formula; space group; case; functional; result
cesium rubidium gold antimonide (CsRb2Au3Sb2); R-3m; using the CsK2Au3Sb2 cell parameters; HSE06 hybrid DFT; "theoretical smallest direct gap 1.682 eV; median energy of the optical transitions 3.748 eV"
ZnZrO3 (zinc zirconate); I4/mcm; -; HSE06 hybrid DFT; theoretical smallest direct gap 2.092 eV